DFT results

Fr3LuP2O8 [P-3m1, No. 164], F-for-O substitution (F_O), 2d (1/3, 2/3, z) with z = 0.87; hybrid DFT (HSE06); (+/-) defect level above the top of the valence band: 4.21 eV; (+/-) defect level below the bottom of the conduction band: 1.87 eV
ordered Cd0.2Zn0.8Te0.8Se0.2 [Imm2, No. 44], Te vacancy (V_Te), 4d position, fractional coordinates 0, 0.1, 0.28; r2SCAN+rVV10 with HSE06 band edges; (2+/0) defect level above the top of the valence band: 0.72 eV; (2+/0) defect level below the bottom of the conduction band: 1.31 eV; (0/2-) defect level above the top of the valence band: 1.59 eV; (0/2-) defect level below the bottom of the conduction band: 0.43 eV